Compound, Space group, Theory, Remark, Result
monoclinic Mg3CrBr8, "C2/m, monoclinic", r2SCAN+U+rVV10 shifted to the HSE06 gap, -, calculated excess of the optical onset over the energy gap 0.05 eV; direct absorption edge (α = 10 μm⁻¹) 6.01 eV; direct absorption coefficient at 589 nm 0.00 per μm; ideal solar cell efficiency for a 0.5 μm thick absorber with direct absorption only 3.9 %
hexagonal Mo3Te2Se4, "P-6m2, hexagonal", r2SCAN+rVV10 shifted to the HSE06 gap, -, calculated excess of the optical onset over the energy gap 0.62 eV; direct absorption edge (α = 10 μm⁻¹) 1.63 eV; direct absorption coefficient at 589 nm 25 per μm; ideal solar cell efficiency for a 0.5 μm thick absorber with direct absorption only 16.9 %
Ba3Hf2Se7, Cmmm, r2SCAN+rVV10 shifted to the HSE06 gap, -, calculated excess of the optical onset over the energy gap 0.50 eV; direct absorption edge (α = 10 μm⁻¹) 2.15 eV; direct absorption coefficient at 589 nm 8.8 per μm; ideal solar cell efficiency for a 0.5 μm thick absorber with direct absorption only 16.7 %
trigonal SbTeAt, "P3m1, trigonal", r2SCAN+rVV10 shifted to the HSE06 gap, -, calculated excess of the optical onset over the energy gap 0.04 eV; direct absorption edge (α = 10 μm⁻¹) 1.43 eV; direct absorption coefficient at 589 nm 41 per μm; ideal solar cell efficiency for a 0.5 μm thick absorber with direct absorption only 29.9 %
MgIn2CrF6, I4/mmm, r2SCAN+U shifted to the HSE06 gap, -, calculated excess of the optical onset over the energy gap 1.40 eV; direct absorption edge (α = 10 μm⁻¹) 5.03 eV; direct absorption coefficient at 589 nm 0.00 per μm; ideal solar cell efficiency for a 0.5 μm thick absorber with direct absorption only 1.3 %
T′-praseodymium cuprate, -, r2SCAN shifted to the HSE06 gap, 4f levels left out, calculated excess of the optical onset over the energy gap 0.76 eV; direct absorption edge (α = 10 μm⁻¹) 3.09 eV; direct absorption coefficient at 589 nm 0.00 per μm; ideal solar cell efficiency for a 0.5 μm thick absorber with direct absorption only 3.4 %
CdCl2-type nickel diiodide, "R-3m, rhombohedral", r2SCAN+U+rVV10 shifted to the HSE06 gap, -, calculated excess of the optical onset over the energy gap 0.37 eV; direct absorption edge (α = 10 μm⁻¹) 2.90 eV; direct absorption coefficient at 589 nm 0.00 per μm; ideal solar cell efficiency for a 0.5 μm thick absorber with direct absorption only 8.1 %
monoclinic RbAg(SeO4)2, "C2/m, monoclinic", r2SCAN shifted to the HSE06 gap, -, calculated excess of the optical onset over the energy gap 0.05 eV; direct absorption edge (α = 10 μm⁻¹) 2.41 eV; direct absorption coefficient at 589 nm 0.00 per μm; ideal solar cell efficiency for a 0.5 μm thick absorber with direct absorption only 17.7 %
tetragonal Ba2Sr2Bi2S, "I4/mmm, tetragonal", r2SCAN shifted to the HSE06 gap + SOC, -, calculated excess of the optical onset over the energy gap 0.11 eV; direct absorption edge (α = 10 μm⁻¹) 1.51 eV; direct absorption coefficient at 589 nm 24 per μm; ideal solar cell efficiency for a 0.5 μm thick absorber with direct absorption only 20.1 %
Li2Pb3Se4, C2/m, r2SCAN+rVV10 shifted to the HSE06 gap, -, calculated excess of the optical onset over the energy gap 0.13 eV; direct absorption edge (α = 10 μm⁻¹) 2.04 eV; direct absorption coefficient at 589 nm 11 per μm; ideal solar cell efficiency for a 0.5 μm thick absorber with direct absorption only 27.6 %
tetragonal Fr3AmF8, "I4/mmm, tetragonal", r2SCAN shifted to the HSE06 gap, -, calculated excess of the optical onset over the energy gap 0.63 eV; direct absorption edge (α = 10 μm⁻¹) 3.28 eV; direct absorption coefficient at 589 nm 0.00 per μm; ideal solar cell efficiency for a 0.5 μm thick absorber with direct absorption only 4.3 %
orthorhombic Sr2InSbSe5, "Cmc2_1, orthorhombic", r2SCAN+rVV10 shifted to the HSE06 gap, -, calculated excess of the optical onset over the energy gap 0.65 eV; direct absorption edge (α = 10 μm⁻¹) 2.55 eV; direct absorption coefficient at 589 nm 0.74 per μm; ideal solar cell efficiency for a 0.5 μm thick absorber with direct absorption only 14.1 %
orthorhombic AgPdSbO4, "Imma, orthorhombic", r2SCAN shifted to the HSE06 gap, -, calculated excess of the optical onset over the energy gap 0.88 eV; direct absorption edge (α = 10 μm⁻¹) 2.83 eV; direct absorption coefficient at 589 nm 0.023 per μm; ideal solar cell efficiency for a 0.5 μm thick absorber with direct absorption only 9.1 %
monoclinic C14H12Cl2Cu2N6, "C2/c, monoclinic", r2SCAN+rVV10 shifted to the HSE06 gap, -, calculated excess of the optical onset over the energy gap 0.32 eV; direct absorption edge (α = 10 μm⁻¹) 2.81 eV; direct absorption coefficient at 589 nm 0.00 per μm; ideal solar cell efficiency for a 0.5 μm thick absorber with direct absorption only 7.5 %
rhombohedral Li4ScPu3Se8, "R-3m, rhombohedral", r2SCAN shifted to the HSE06 gap, -, calculated excess of the optical onset over the energy gap 0.01 eV; direct absorption edge (α = 10 μm⁻¹) 2.48 eV; direct absorption coefficient at 589 nm 7.0 per μm; ideal solar cell efficiency for a 0.5 μm thick absorber with direct absorption only 25.3 %
monoclinic NpTe2Br2, "C2/m, monoclinic", r2SCAN+rVV10 shifted to the HSE06 gap, -, calculated excess of the optical onset over the energy gap 0.44 eV; direct absorption edge (α = 10 μm⁻¹) 1.00 eV; ideal solar cell efficiency for a 0.5 μm thick absorber with direct absorption only 11.0 %
tetragonal K2YbI4, "I4/mmm, tetragonal", r2SCAN shifted to the HSE06 gap + SOC, -, calculated excess of the optical onset over the energy gap 0.00 eV; direct absorption edge (α = 10 μm⁻¹) 6.75 eV; direct absorption coefficient at 589 nm 0.00 per μm; ideal solar cell efficiency for a 0.5 μm thick absorber with direct absorption only 11.4 %
monoclinic YCuTeS, "P2_1/c, monoclinic", r2SCAN shifted to the HSE06 gap, -, calculated excess of the optical onset over the energy gap 0.01 eV; direct absorption edge (α = 10 μm⁻¹) 2.26 eV; direct absorption coefficient at 589 nm 6.4 per μm; ideal solar cell efficiency for a 0.5 μm thick absorber with direct absorption only 32.2 %
rhombohedral TlHoTe2, "R-3m, rhombohedral", r2SCAN+rVV10 shifted to the HSE06 gap, 4f levels left out, calculated excess of the optical onset over the energy gap 1.54 eV; direct absorption edge (α = 10 μm⁻¹) 2.99 eV; direct absorption coefficient at 589 nm 0.0097 per μm; ideal solar cell efficiency for a 0.5 μm thick absorber with direct absorption only 3.9 %
monoclinic Sc4Np4O11, "Pm, monoclinic", r2SCAN shifted to the HSE06 gap, -, calculated excess of the optical onset over the energy gap 0.00 eV; direct absorption edge (α = 10 μm⁻¹) 1.68 eV; direct absorption coefficient at 589 nm 14 per μm; ideal solar cell efficiency for a 0.5 μm thick absorber with direct absorption only 33.0 %
monoclinic K4Ba2SnP4, "Cc, monoclinic", r2SCAN+rVV10 shifted to the HSE06 gap, -, calculated excess of the optical onset over the energy gap 0.11 eV; direct absorption edge (α = 10 μm⁻¹) 2.45 eV; direct absorption coefficient at 589 nm 6.2 per μm; ideal solar cell efficiency for a 0.5 μm thick absorber with direct absorption only 28.6 %
In3UBr7, P1, r2SCAN+U shifted to the HSE06 gap, -, calculated excess of the optical onset over the energy gap 0.08 eV; direct absorption edge (α = 10 μm⁻¹) 3.45 eV; direct absorption coefficient at 589 nm 2.5 per μm; ideal solar cell efficiency for a 0.5 μm thick absorber with direct absorption only 20.3 %
K3TaPo3Se, R3m, r2SCAN+rVV10 shifted to the HSE06 gap, -, calculated excess of the optical onset over the energy gap 0.03 eV; direct absorption edge (α = 10 μm⁻¹) 2.16 eV; direct absorption coefficient at 589 nm 7.9 per μm; ideal solar cell efficiency for a 0.5 μm thick absorber with direct absorption only 28.8 %
trigonal RbHg2UCl6, "P-3m1, trigonal", r2SCAN+rVV10 shifted to the HSE06 gap, -, calculated excess of the optical onset over the energy gap 0.21 eV; direct absorption edge (α = 10 μm⁻¹) 3.73 eV; direct absorption coefficient at 589 nm 0.00 per μm; ideal solar cell efficiency for a 0.5 μm thick absorber with direct absorption only 9.5 %